First-principles data

crystal  symmetry  case  method  result
monoclinic Ba$_{2}$SnTe$_{3}$  C2/c  -  r2SCAN+rVV10  hole effective mass along the b axis 0.88 m_e; m$_{h}$ at 7° to [001] 2.6 m_e; hole effective mass at 7° from the a* axis 4.9 m_e
tetragonal YMnRhGe$_{2}$  I$\bar{4}$m2  -  DFT (r2SCAN)  magnetic moment per atom 0.0 Bohr magnetons per atom
Cu2ZnGeTe4  Pc  temperature: 300  derived from AMSET without the carriers' screening of phonons (r2SCAN's bands fitted to HSE06's, with spin-orbit coupling), and from the phonons' Boltzmann equation (r2SCAN+rVV10)  peak p-type ZT at 600 K with the lattice thermal conductivity scaled from 300 K 0.41
orthoferrite SmFeO3  Pnma  at 300 K  r2SCAN+U  lattice thermal conductivity along the a axis 5.6 W/m·K; κ$_{L}$,b 6.6 W/m·K; lattice thermal conductivity along the c axis 6.3 W/m·K